Simulation summary

a-SiO₂/a-HfO₂ interface with Ac–Be oxide interlayer (cation ratio 75:25) by DFT-r2SCAN (remark: a learned potential made the glass) -> threshold voltage shift ΔVth -0.447 V, increase in stack thickness 2.73 Å, energy difference ΔE per cation relative to the parent oxide crystal -0.512 eV